DFT results

Rb2Hf6O13 (C2/m) by r²SCAN -> conventional cell volume 652.7 Å³, number of atoms in the cell 42
Sr2Ca2Ga3GeN4 (Pm) by HISS -> volume of the conventional unit cell 204.8 Å³, number of formula units Z 1
AgTe (F-43m) by PBE -> unit cell volume (8 atoms) 253.9 Å³
InAuHf (F4̄3m) by PBEsol -> cell volume 261.3 Å³, number of formula units Z 4, volume per atom 21.78 Å³
Zn₃Pb₂S₂Se₃ (R3m) by WC -> unit cell volume (hexagonal axes, Z = 3) 796.1 Å³
KVS₂O₈ (R3̄) by r2SCAN+U -> unit cell volume (hexagonal axes) 473.8 Å³, number of atoms in the cell 36
Cd₆Hg₃Li₂GeTe₄Se₈ (P4̄) by r2SCAN+rVV10 -> unit-cell volume (24 atoms) 698.4 Å³
InV₃ (P4/mmm) by r2SCAN+rVV10 -> unit cell volume 60.00 Å³, number of atoms in the cell 4
NbZrSi₂Sb₂ (P4mm) by rev-vdW-DF2 -> conventional cell volume (Z = 1) 115.6 Å³, volume per atom 19.27 Å³
Al₄CuLi (P4/mmm) by r²SCAN -> unit cell volume (Z = 3) 275.2 Å³
GeSc₄Te₇ (P3̄m1) by rev-vdW-DF2 -> unit cell volume 350.1 Å³, number of formula units Z 1
Ru₆WMoGe₈ (R3) by MACE-MPA-0 (machine-learned potential) -> cell volume (hexagonal axes) 707.3 Å³, number of formula units Z 3
AlGaSiS₄ (I4̄) by r²SCAN -> cell volume (Z = 2) 343.1 Å³
Ag₃LiO₂ (Ibam) by r2SCAN+rVV10 -> unit-cell volume (Z = 4) 329.0 Å³
GaTi₂ (P6₃/mmc) by r²SCAN -> conventional cell volume 96.72 Å³, number of formula units Z 2, volume per atom 16.12 Å³
Mg2ZnTe3 (Imm2) by r2SCAN+rVV10 -> conventional cell volume 379.1 Å³, number of formula units Z 2